DFT results

## (111) MgPtIn surface in F-43m, #216
RPBE results
DFT-RPBE OH adsorption energy: -0.45 eV